Q: What does r²SCAN+rVV10 give for Pd$_{5}$TlTe$_{2}$ (I4/mmm)?
A: The cell volume (Z = 2) is 315.2 Å³.

Task: estimate the r2SCAN result for MgHf$_{2}$Pd$_{3}$ (P4/mmm).
Answer: unit-cell volume (Z = 1) 105.5 Å³ and volume per atom 17.59 Å³

Q: What does AM05 give for SrAg5Cd (I-4m2)?
A: The unit cell volume is 283.3 Å³ and the number of atoms in the cell is 14.

Q: What does r2SCAN give for B$_{2}$AlIn$_{5}$Sb$_{4}$As$_{4}$ (Imm2)?
A: The volume of the unit cell is 847.5 Å³ and the number of formula units Z is 2.

Q: What does r2SCAN give for ScInTe$_{3}$ (Fddd)?
A: The volume of the conventional unit cell is 2569 Å³ and the number of atoms in the cell is 80.

Task: estimate the PET-OMat-S (machine-learned potential) result for V$_{3}$S$_{4}$ (C2/m).
Answer: unit cell volume 217.2 Å³ and number of formula units Z 2

Q: What does EAM (force field) give for Cu$_{8}$Co (I4/mmm)?
A: The unit-cell volume is 221.3 Å³ and the number of atoms in the cell is 18.

Task: estimate the SevenNet-0 (machine-learned potential) result for SiGe (P6$_{3}$mc).
Answer: cell volume V 175.4 Å³ and number of formula units Z 4

Task: estimate the r2SCAN result for Fe$_{3}$Rh$_{4}$In (Im-3m).
Answer: unit-cell volume (16 atoms) 227.2 Å³ and volume per atom 14.20 Å³

Q: What does r2SCAN give for SrMgYWO$_{6}$ (Cm)?
A: The unit cell volume (Z = 2) is 257.2 Å³.

Task: estimate the PBEsol result for Hf$_{3}$GaO (Cmcm).
Answer: volume of the conventional unit cell 318.6 Å³ and number of formula units Z 4

Q: What does vdW-DF-cx give for cementite (Fe$_{3}$C) (Pnma)?
A: The volume of the conventional unit cell (16 atoms) is 145.9 Å³.

Q: What does r2SCAN give for Co$_{2}$BeB$_{2}$ (Cmmm)?
A: The volume of the unit cell is 77.90 Å³, the number of formula units Z is 2 and the volume per atom is 7.790 Å³.

Q: What does PET-MAD-S 1.6+D3(BJ) (machine-learned potential) give for Cd$_{4}$S$_{3}$Se (Cm)?
A: The unit cell volume (16 atoms) is 412.3 Å³.

Task: estimate the PET-MAD-S 1.6 (machine-learned potential) result for Fr$_{2}$NbSeCl$_{5}$ (I4mm).
Answer: unit cell volume (18 atoms) 573.8 Å³

Task: estimate the PET-OMAD-S (machine-learned potential) result for Ga4AsP3 (P-43m).
Answer: unit-cell volume 165.8 Å³, number of atoms in the cell 8 and volume per atom 20.72 Å³